Simulation summary

formula	space group	method	result
ZnMnF$_4$	#109	r2SCAN+U	conventional cell volume (Z = 4) 296.4 Å³
magnesium acetylide (MgC$_2$)	#15	RPBE	conventional cell volume 154.2 Å³; number of formula units Z 4; volume per atom 12.85 Å³
Ti$_4$InN$_2$S	#38	DFT (PBEsol)	conventional cell volume 206.6 Å³; number of atoms in the cell 16
ZrTiGa	#194	r2SCAN meta-GGA	conventional cell volume (Z = 2) 107.7 Å³
EuCu$_2$Si$_2$	#139	DFT (PBEsol)	conventional cell volume 159.1 Å³; number of atoms in the cell 10; volume per atom 15.91 Å³
ScLaRu2Sn2	P4mm	MACE-MPA-0 (machine-learned potential)	conventional cell volume (Z = 1) 139.0 Å³; volume per atom 23.17 Å³
InAl$_3$O$_6$	#8	DFT (PBEsol)	conventional cell volume 211.8 Å³; number of atoms in the cell 20; volume per atom 10.59 Å³
LaCuZn	P-62m	r2SCAN meta-GGA	conventional cell volume (Z = 3) 188.3 Å³
In$_3$Ge$_2$Bi$_2$	#12	DFT-LDA	conventional cell volume 371.6 Å³; number of formula units Z 2
NaLaPb$_2$O$_6$	#123	PET-MAD-S 1.6 (machine-learned potential)	conventional cell volume 149.5 Å³; number of atoms in the cell 10; volume per atom 14.95 Å³
tetragonal thallium indium diselenide	-	DFT (PBE)	conventional cell volume 477.0 Å³; number of atoms in the cell 16; volume per atom 29.81 Å³
SrSnF4	P4/nmm	r2SCAN+rVV10	conventional cell volume (12 atoms) 183.8 Å³
spinel Y2CdS4	Fd-3m	r2SCAN meta-GGA	conventional cell volume 1424 Å³; number of atoms in the cell 56; volume per atom 25.42 Å³
PbFCl-type calcium fluorochloride	-	r2SCAN meta-GGA	conventional cell volume 102.7 Å³; number of atoms in the cell 6
L10 CoPd	-	DFT (PBE)	conventional cell volume (Z = 1) 26.70 Å³
Rb$_2$Mg$_2$PBi	#99	DFT-LDA	conventional cell volume 175.9 Å³; number of atoms in the cell 6
Ti$_6$Ga$_2$P	#189	DFT (PBEsol)	conventional cell volume 139.5 Å³; number of formula units Z 1; volume per atom 15.50 Å³
Nb$_2$NiAl$_3$	#194	PET-OMat-S (machine-learned potential)	conventional cell volume 180.1 Å³; number of formula units Z 2
HfNi$_6$Al	#123	PET-OMat-S (machine-learned potential)	conventional cell volume 96.20 Å³; number of atoms in the cell 8
YInN$_2$	#12	SevenNet-0 (machine-learned potential)	conventional cell volume (24 atoms) 336.0 Å³; volume per atom 14.00 Å³
Rb$_2$NiBr$_4$Cl$_2$	#139	MACE-MPA-0 (machine-learned potential)	conventional cell volume 545.5 Å³; number of atoms in the cell 18
argutite (germania)	-	DFT (PBE)	conventional cell volume (Z = 2) 58.56 Å³
Ga$_2$PAs	#156	r2SCAN meta-GGA	conventional cell volume 85.86 Å³; number of atoms in the cell 4; volume per atom 21.46 Å³
PbGeBi$_2$Te$_5$	#1	DFT (PBEsol)	conventional cell volume (18 atoms) 593.9 Å³